First-principles data

Sc4GeSbTe2 (space group P2/m)
functional: DFT (r2SCAN)
per-atom electron population of the occupied Te(5p) states: 4.7
occupied Te 5p band centre relative to E_F: -4.00 eV

LaMgAu2Ga2 (space group P-3m1)
functional: DFT (r2SCAN)
maximum ρλ over the transport axes: 23.4 ×10⁻¹⁶ Ω m²

Heusler Ni2NbSn
functional: DFT (LDA)
calculated density: 9.80 g cm⁻³
formation energy with respect to competing phases: 79 meV atom⁻¹
D(E_F): 0.57 per eV per atom
experimental value: density = 9.34 g/cm³ (AlCu2Mn type, powder, X-ray density)

Fr3Fe2Cl8 (space group C2/m)
functional: r²SCAN+U+rVV10
magnetisation μ_0M: 0.24 T
spin polarization at E_F: -100 %

AgAsS2 (space group P21/c)
functional: r²SCAN+rVV10
conduction-band effective mass: 0.33 mₑ

U4Al7Si5 (space group I4/mmm)
functional: DFT (r2SCAN)
magnetization M: 0.00 μB per atom

Y2MnAlC (space group P4/mmm)
functional: DFT (r2SCAN)
main component V_zz of the EFG tensor at Y: -16.2 ×10²¹ V/m²
Y quadrupolar asymmetry parameter η_Q: 0.24
main component V_zz of the EFG tensor at Mn: -15.8 ×10²¹ V/m²
Mn quadrupolar asymmetry parameter η_Q: 0.00
magnitude of C_Q(Mn): 126 MHz
highest zero-field quadrupole resonance frequency of the Mn nuclei: 37.9 MHz

IrGe on top of 3C-SiC(001)
functional: r²SCAN with HSE06 band edges
remark: this method failed its lab check
n-type Schottky barrier height: 0.79 eV
p-type Schottky barrier height: 1.43 eV

cesium nonachlorodibismuthate (space group P-3m1)
functional: r²SCAN+rVV10
electron DOS mass m_de: 0.75 mₑ
effective density of states in the conduction band at 300 K: 1.6e+19 cm⁻³
E_CB2 − E_CB1: 0.09 eV
hole effective mass m_p*: 1.4 mₑ
effective hole mass for density of states calculations: 2.7 mₑ
valence band effective density of states N_v at 300 K: 1.1e+20 cm⁻³

3R-niobium disulphide, +1.5% shear deformation between [11-20] and [0001]
functional: HSE06+D3(BJ)
calculated E_g: 0.00 eV
experimental value: unstrained NbS2 (phase not stated): band gap = 0 eV (a metal, no gap)

In4NAs3 (space group Amm2), biaxially strained by -2.25% in the (001) plane, cell otherwise fixed
functional: DFT (r2SCAN)
lowest zone-center optical phonon frequency (negative if imaginary): 32.39 cm-1

CsHoZnTe3 (space group Cmcm), T/K = 300
functional: r²SCAN+rVV10
κ_L ∥ a (within one 100 nm grain): 1.5 W m-1 K-1
intragrain lattice thermal conductivity along b for a grain size of 100 nm: 0.38 W m-1 K-1
intragranular κ_lat along the c axis (grain size 100 nm): 0.95 W m-1 K-1

Hf3TiC4 (space group I4/mmm)
functional: DFT (r2SCAN)
formation energy per atom: -1.07 eV per atom

a-As26Ge28Sb15Se31
functional: r²SCAN+rVV10
remark: a learned potential made the glass; this method failed its lab check; its conductivities tend to be low
k_AF (T = 600 K): 0.180 W m-1 K-1

CaYRh2Ga (space group Imm2)
functional: DFT (r2SCAN)
elastic constant C11: 167 GPa
elastic constant C12: 94.0 GPa
elastic constant C13: 71.2 GPa
elastic constant C22: 176 GPa
elastic constant C23: 43.6 GPa
elastic constant C33: 136 GPa

a-Al0.2857Mg0.1429O0.5714, oxygen interstitial (O_i), ⟨…⟩ over sites
functional: hybrid DFT (HSE06)
remark: this method missed its lab check; a learned potential made the glass; only 1 of 6 sites gave a value
vertical defect level above E_v, charge state 0 to -1: 5.80 eV
unrelaxed charge transition level, energy below E_CBM, 0 → -1 in the 0 geometry: -0.73 eV
vertical defect level above E_v, charge state -1 to 0: -0.02 eV
unrelaxed charge transition level, energy below E_CBM, -1 → 0 in the -1 geometry: 5.36 eV

HfAlSi (space group P3212)
functional: HISS
density of electronic states g(E) within roughly 0.2 eV on either side of the Fermi level: 0.507 states/eV per atom

ScSbTe3 (space group Pnma)
functional: r²SCAN+rVV10
gravimetric heat capacity at constant volume (298 K): 0.220 J/g·K

Cd(0001) on a Ti-terminated PbTiO3(100) substrate
functional: r²SCAN+rVV10
remark: this method failed a lab check: a work of adhesion's change between two substrates
work of separation W_sep: 0.680 J/m²
adhesion energy W_ad (capped at twice the metal's surface energy): 0.684 J/m²
contact angle: 60.8 deg

ZrRuRh2B (space group P4/mmm)
functional: MACE-MPA-0 (machine-learned potential)
c44: 93.46 GPa
Poisson's ratio (Hill): 0.306
speed of sound (longitudinal, polycrystalline): 6.162 km s⁻¹
v_t (polycrystal): 3.255 km s⁻¹
Debye temperature from elastic wave velocities: 448.8 K

VMo2Pd8 (space group C2/m)
functional: DFT (r2SCAN)
maximum ρλ over the transport axes: 23.8 ×10⁻¹⁶ Ω m²

Ca3Rh2Ag (space group P4/mmm)
functional: DFT (r2SCAN)
colour parameter L*: 84
color coordinate a*: 1
b* coordinate in CIELAB colour space: 6
chroma in the CIE L*a*b* colour space: 6

Pb4CdSTe4 (space group R-3m)
functional: PET-OMAD-S (machine-learned potential)
bulk modulus B_0: 45 GPa

C4F4S3 (space group P-1)
functional: r²SCAN+D3(BJ)
cell volume per atom: 15.8 Å³ per atom

monoclinic Ga2Se3(010) on a cubic Ar(100) substrate
functional: r²SCAN+rVV10 with HSE06 band edges
VBO (film − the substrate): 5.23 eV
CBO (film − the substrate): -3.13 eV

Hf2Mn2Al (space group P4/mbm)
functional: DFT (r2SCAN)
maximum ρλ over the transport axes: 20.1 ×10⁻¹⁶ Ω m²
degree of spin polarization of the current: 44 %

LaMgRu2Ge2 (space group P4mm)
functional: DFT (r2SCAN)
per-atom electron population of the occupied Ge(4s) states: 1.4
occupied Ge 4s band centre relative to E_F: -9.25 eV
per-atom electron population of the occupied Ge(4p) states: 2.9
occupied Ge 4p band centre relative to E_F: -3.39 eV

ZrIr2 (space group Fd-3m)
functional: DFT (r2SCAN)
main component V_zz of the EFG tensor at Zr: 0.00 ×10²¹ V/m²

YRh4Ge6 (space group I-42m)
functional: DFT (r2SCAN)
median phonon energy weighted by contribution to the resistivity at 77 K: 9.7 meV

C10H10F2N6O6 (space group P21/c)
functional: r²SCAN+rVV10
electron DOS mass m_de: 10 mₑ
effective density of states in the conduction band at 300 K: 7.9e+20 cm⁻³
E_CB2 − E_CB1: 0.00 eV
hole effective mass m_p*: 32 mₑ
effective hole mass for density of states calculations: 24 mₑ
valence band effective density of states N_v at 300 K: 3e+21 cm⁻³

La6ScSe8 (space group Fm-3m)
functional: r²SCAN+rVV10
D(E_F): 0.50 per eV per atom

Ba6Sb3IBr2 (space group C2/m)
functional: r²SCAN+rVV10
shortest Ba–Sb bond length: 3.39 Å
shortest Ba–Br bond length: 3.56 Å
shortest Ba–I bond length: 3.62 Å